| compound | symmetry | theory | result |
|---|---|---|---|
| Ni7SbP2 | I4/mmm | r2SCAN meta-GGA | energy above hull 13 meV/atom; cohesive energy 4.58 eV/atom; states at Fermi level 0.62 per eV per atom; unenhanced Sommerfeld coefficient 14.6 mJ/(mol K²); density 8.21 g/cm³; formation energy with spin-orbit coupling -0.386 eV/atom |
| InMgLa4 | C2/m | r2SCAN meta-GGA | energy above hull 43 meV/atom; cohesive energy 3.57 eV/atom; states at Fermi level 0.89 per eV per atom; unenhanced Sommerfeld coefficient 12.54 mJ/(mol K²); density 5.85 g/cm³ |
| Ga3PdCa3 | C2/m | r2SCAN meta-GGA | energy above hull 31 meV/atom; cohesive energy 3.32 eV/atom; states at Fermi level 0.54 per eV per atom; unenhanced Sommerfeld coefficient 8.82 mJ/(mol K²); density 4.36 g/cm³ |
| RhGd2LiO6 | P21/c | r2SCAN meta-GGA | energy above hull 5 meV/atom; cohesive energy 5.72 eV/atom; states at Fermi level 0.19 per eV per atom; unenhanced Sommerfeld coefficient 4.5 mJ/(mol K²); density 7.56 g/cm³ |
| BaNi6Ga4 | P-6m2 | r2SCAN meta-GGA | energy above hull 140 meV/atom; cohesive energy 3.99 eV/atom; states at Fermi level 0.56 per eV per atom; unenhanced Sommerfeld coefficient 14.4 mJ/(mol K²); density 7.97 g/cm³ |
| Ni4Sc3As4 | Immm | r2SCAN meta-GGA | energy above hull 16 meV/atom; cohesive energy 4.78 eV/atom; states at Fermi level 0.36 per eV per atom; unenhanced Sommerfeld coefficient 9.5 mJ/(mol K²); density 6.81 g/cm³ |
| CuPdTi4 | Cmmm | r2SCAN meta-GGA | energy above hull 10 meV/atom; cohesive energy 4.73 eV/atom; states at Fermi level 0.60 per eV per atom; unenhanced Sommerfeld coefficient 8.46 mJ/(mol K²); density 6.39 g/cm³ |
| ZnFe4Mn | P-3m1 | r2SCAN meta-GGA | energy above hull 88 meV/atom; cohesive energy 3.84 eV/atom; states at Fermi level 0.61 per eV per atom; unenhanced Sommerfeld coefficient 8.64 mJ/(mol K²); density 7.71 g/cm³ |
| C40H24F4N2O8Ru2 | P-1 | r2SCAN+rVV10 | energy above hull 269 meV/atom; cohesive energy 5.45 eV/atom; states at Fermi level 0.09 per eV per atom; unenhanced Sommerfeld coefficient 17.6 mJ/(mol K²); density 1.64 g/cm³ |
| CaCoSi3 | I4mm | r2SCAN meta-GGA | energy above hull 66 meV/atom; cohesive energy 4.58 eV/atom; states at Fermi level 0.39 per eV per atom; unenhanced Sommerfeld coefficient 4.60 mJ/(mol K²); density 3.88 g/cm³ |
| PtRuY4 | C2/c | r2SCAN meta-GGA | energy above hull 21 meV/atom; cohesive energy 5.39 eV/atom; states at Fermi level 0.97 per eV per atom; unenhanced Sommerfeld coefficient 13.68 mJ/(mol K²); density 7.04 g/cm³; formation energy with spin-orbit coupling -0.638 eV/atom |
| Ir2RhFe | P4/mmm | r2SCAN meta-GGA | energy above hull 53 meV/atom; cohesive energy 6.16 eV/atom; states at Fermi level 0.88 per eV per atom; unenhanced Sommerfeld coefficient 8.28 mJ/(mol K²); density 16.61 g/cm³; formation energy with spin-orbit coupling -0.082 eV/atom |
| PuNp2U3N6 | C2/m | r2SCAN meta-GGA | energy above hull 6 meV/atom; cohesive energy 6.31 eV/atom; states at Fermi level 0.56 per eV per atom; unenhanced Sommerfeld coefficient 15.7 mJ/(mol K²); density 14.09 g/cm³; formation energy with spin-orbit coupling -1.584 eV/atom |
| Ga2Mg2Ca5 | Cmce | r2SCAN meta-GGA | energy above hull 111 meV/atom; cohesive energy 2.37 eV/atom; states at Fermi level 0.81 per eV per atom; unenhanced Sommerfeld coefficient 17.10 mJ/(mol K²); density 2.31 g/cm³ |
| BaCu2As4 | Fddd | r2SCAN meta-GGA | energy above hull 0.0 meV/atom; cohesive energy 3.51 eV/atom; states at Fermi level 0.24 per eV per atom; unenhanced Sommerfeld coefficient 3.92 mJ/(mol K²); density 6.01 g/cm³ |
| Au3Ba4Br | Cmmm | r2SCAN meta-GGA | energy above hull 14 meV/atom; cohesive energy 3.53 eV/atom; states at Fermi level 0.31 per eV per atom; unenhanced Sommerfeld coefficient 5.84 mJ/(mol K²); density 6.70 g/cm³; formation energy with spin-orbit coupling -1.056 eV/atom |
| AlAuCa | Pnma | r2SCAN meta-GGA | energy above hull 0.0 meV/atom; cohesive energy 3.78 eV/atom; states at Fermi level 0.34 per eV per atom; unenhanced Sommerfeld coefficient 2.37 mJ/(mol K²); density 6.88 g/cm³; formation energy with spin-orbit coupling -0.779 eV/atom |
| RhCo5Zr6 | Cmmm | r2SCAN meta-GGA | energy above hull 9 meV/atom; cohesive energy 5.67 eV/atom; states at Fermi level 0.58 per eV per atom; unenhanced Sommerfeld coefficient 16.4 mJ/(mol K²); density 7.80 g/cm³ |
| SnNi8As2 | P-1 | r2SCAN meta-GGA | energy above hull 34 meV/atom; cohesive energy 4.36 eV/atom; states at Fermi level 0.56 per eV per atom; unenhanced Sommerfeld coefficient 14.5 mJ/(mol K²); density 9.15 g/cm³; formation energy with spin-orbit coupling -0.158 eV/atom |
| Rh2Zr | P63/mmc | r2SCAN meta-GGA | energy above hull 38 meV/atom; cohesive energy 6.31 eV/atom; states at Fermi level 0.52 per eV per atom; unenhanced Sommerfeld coefficient 3.69 mJ/(mol K²); density 10.25 g/cm³ |
| Sn5MgCa2 | Pbam | r2SCAN meta-GGA | energy above hull 80 meV/atom; cohesive energy 3.15 eV/atom; states at Fermi level 0.42 per eV per atom; unenhanced Sommerfeld coefficient 7.84 mJ/(mol K²); density 5.57 g/cm³; formation energy with spin-orbit coupling -0.380 eV/atom |
| ErFe6Ge6 | P6/mmm | r2SCAN meta-GGA | energy above hull 0.0 meV/atom; states at Fermi level 0.40 per eV per atom; unenhanced Sommerfeld coefficient 12.1 mJ/(mol K²); density 8.45 g/cm³; net moment without 4f moments 0.00 μB per formula unit |
| Ce2TlNa3Se6 | C2/m | r2SCAN+rVV10 | energy above hull 37 meV/atom; cohesive energy 4.06 eV/atom; states at Fermi level 1.00 per eV per atom; unenhanced Sommerfeld coefficient 28.3 mJ/(mol K²); density 5.36 g/cm³; formation energy with spin-orbit coupling -1.501 eV/atom |
| LiSrTlSn | R3m | r2SCAN meta-GGA | energy above hull 0.0 meV/atom; cohesive energy 2.72 eV/atom; states at Fermi level 0.22 per eV per atom; unenhanced Sommerfeld coefficient 2.08 mJ/(mol K²); density 6.07 g/cm³; formation energy with spin-orbit coupling -0.558 eV/atom |